Computed values

InAgNi2 (P-3m1, no. 164) by DFT-PBEsol -> density of states within about 0.4 eV of the Fermi level 0.870 states/eV per atom, shear modulus (Hill average) 46.17 GPa, Young's modulus (Hill average) 123.2 GPa, elastic constant C11 199.6 GPa, elastic constant C12 106.0 GPa, elastic constant C13 74.41 GPa
MgHf3N4 (Pm-3m) by DFT-PBEsol -> density of states within about 0.4 eV of the Fermi level 0.175 states/eV per atom
alpha-MoB2 by HSE03 -> density of states within about 0.4 eV of the Fermi level 0.434 states/eV per atom
Au6ZrMg (C2/m, no. 12), Hf substitutional on Zr, substituted fraction x = 1/4 by DFT-PBEsol -> density of states within about 0.4 eV of the Fermi level 0.350 states/eV per atom
Ag2Mg6Ba (P4/mmm, no. 123), In substitutional on Mg (site 2 of 3), 4.17% In-doped by DFT-PBEsol -> density of states within about 0.4 eV of the Fermi level 0.495 states/eV per atom
Tl2CoGeO6 (R3, no. 146) by N12 -> density of states within about 0.4 eV of the Fermi level 0.321 states/eV per atom, spin polarisation near the Fermi level -69.28 %, largest spin moment on one atom 2.524 μB
Zr4CN (Cmmm) by DFT-PBEsol -> density of states within about 0.4 eV of the Fermi level 0.611 states/eV per atom
Sr2Ni3AuSb4 (C222), As substituting for Sb (site 1 of 3), 1 in 12 by DFT-HSE06 -> density of states within about 0.4 eV of the Fermi level 0.375 states/eV per atom
AgTaHf (P4/nmm, no. 129) by AM05 -> density of states within about 0.4 eV of the Fermi level 0.817 states/eV per atom
SnPt3La2Si4 (P-4m2, no. 115), neutral Pt vacancy defect (5-fold site), 30 atoms per supercell by DFT-PBEsol -> density of states within about 0.4 eV of the Fermi level 0.339 states/eV per atom
RhSrPF (P4/nmm, no. 129), S substitutional on P, substituted fraction x = 1/8 by DFT-r2SCAN -> density of states within about 0.4 eV of the Fermi level 0.334 states/eV per atom
MoZnN2 (P-6m2, no. 187) by SCAN+rVV10 -> density of states within about 0.4 eV of the Fermi level 0.357 states/eV per atom
PdPtSi2 (P2_1/m, no. 11) by DFT-PBEsol -> density of states within about 0.4 eV of the Fermi level 0.266 states/eV per atom
MoW3GeSi7 (P4mm, no. 99) by DFT-PBEsol -> density of states within about 0.4 eV of the Fermi level 0.128 states/eV per atom, shear modulus (Hill average) 189.1 GPa, Young's modulus (Hill average) 442.3 GPa, elastic constant C11 418.8 GPa, elastic constant C12 129.7 GPa, elastic constant C13 99.13 GPa
Cu3Au-type Pt3Mn, Pd substitutional on Pt, substituted fraction x = 1/24 by DFT-r2SCAN -> density of states within about 0.4 eV of the Fermi level 0.666 states/eV per atom, spin polarisation near the Fermi level 12.73 %, net spin moment of the cell 35.12 μB, largest spin moment on one atom 3.991 μB
Pt4HfSe10 (P-3m1, no. 164), neutral native Pt interstitial, 45 atoms per supercell by r2SCAN+D3(BJ) -> density of states within about 0.4 eV of the Fermi level 0.170 states/eV per atom
In4Pt4Co4Zr3Hf (P-43m, no. 215), moments at tetrahedral angles by DFT-PBEsol -> density of states within about 0.4 eV of the Fermi level 0.691 states/eV per atom, largest spin moment on one atom 1.276 μB
AgTaZr (P4/nmm, no. 129) by SOGGA11 -> density of states within about 0.4 eV of the Fermi level 0.870 states/eV per atom
Sn8PdCuLa4 (Cm, no. 8) by DFT-HSE06 -> density of states within about 0.4 eV of the Fermi level 0.314 states/eV per atom
AlMoNbTi (P4mm, no. 99) by DFT-r2SCAN -> density of states within about 0.4 eV of the Fermi level 0.528 states/eV per atom
LaGe5 (Immm, no. 71) by vdW-DF-cx -> density of states within about 0.4 eV of the Fermi level 0.421 states/eV per atom
NiPdCo2 (P-6m2, no. 187), Ga substitutional on Ni, 12.5% Ga-doped by DFT-PBEsol -> density of states within about 0.4 eV of the Fermi level 1.066 states/eV per atom, spin polarisation near the Fermi level -59.91 %, net spin moment of the cell 33.43 μB, largest spin moment on one atom 1.815 μB
Pd3Sr2Ge (R-3m, no. 166) by optB88-vdW -> density of states within about 0.4 eV of the Fermi level 0.432 states/eV per atom
bcc Na by v2-sregTM (remark: doubtful: the k-mesh, or the interpolation on it, may be too coarse) -> density of states within about 0.4 eV of the Fermi level 0.544 states/eV per atom
Zn5Sr (P6/mmm, no. 191) by SOGGA -> density of states within about 0.4 eV of the Fermi level 0.384 states/eV per atom
Sc2AuTl (P4/mmm) by DFT-PBEsol -> density of states within about 0.4 eV of the Fermi level 0.873 states/eV per atom
GaPd2Y3 (P4/mmm, no. 123) by WC -> density of states within about 0.4 eV of the Fermi level 0.635 states/eV per atom
AlNbZr (I4/mmm, no. 139) by mBEEF -> density of states within about 0.4 eV of the Fermi level 0.806 states/eV per atom
BaTeSe2 (P4mm) by r2SCAN-L -> density of states within about 0.4 eV of the Fermi level 0.231 states/eV per atom
CoMo (P4/mmm, no. 123) by DFT-HSE06 -> density of states within about 0.4 eV of the Fermi level 0.490 states/eV per atom
V3Ni (Pm-3n), Mo substituting for V, 1 in 24 by vdW-DF2 -> density of states within about 0.4 eV of the Fermi level 1.369 states/eV per atom
CuAg3Pd12 (P4/mmm, no. 123), neutral Pd-on-Ag antisite defect (site 1 of 2), 32 atoms per supercell by DFT (LDA) -> density of states within about 0.4 eV of the Fermi level 1.183 states/eV per atom